compound; symmetry; functional; remark; result
La4InSnGe4 (lanthanum indium tin germanide); P4/m; DFT-PBEsol; -; unit-cell volume (10 atoms) 254.2 Å³
barringerite (Fe2P); -; DFT-r2SCAN; -; "unit-cell volume 98.37 Å³; number of atoms in the cell 9"
CsMg4SbP2; P4/mmm; r2SCAN+rVV10; -; "unit-cell volume 218.0 Å³; number of formula units Z 1"
Fe2Ga2S5; P63/mmc; rVV10; not the ground state; unit-cell volume (Z = 2) 343.5 Å³
Ni6SiAs; P4/mmm; DFT-r2SCAN; -; "unit-cell volume 86.30 Å³; number of formula units Z 1"
CdAl2C; P63/mmc; r2SCAN+D4; -; unit-cell volume (8 atoms) 113.9 Å³
Mo-Cu-Ru-Ni compound MoCu3RuNi3; Cm; DFT-r2SCAN; -; "unit-cell volume 383.6 Å³; number of formula units Z 4"
Yb-Hg compound YbHg; Pm-3m; PET-OMat-S (machine-learned potential); -; "unit-cell volume 48.94 Å³; number of atoms in the cell 2; volume per atom 24.47 Å³"
KAgCu2Te2; C2/m; r2SCAN+rVV10; -; unit-cell volume (Z = 4) 579.1 Å³
ordered Ag2Si0.5Ge0.5O3; Cm; DFT-r2SCAN; -; "unit-cell volume 329.3 Å³; number of atoms in the cell 24; volume per atom 13.72 Å³"
Na2Th2Ir5Si5 (sodium thorium iridium silicide); Amm2; r2SCAN+rVV10; -; unit-cell volume (28 atoms) 517.4 Å³
AlIn2GaN4 (aluminum indium gallium nitride); P-42m; DFT (LDA); -; "unit-cell volume 102.6 Å³; number of formula units Z 1"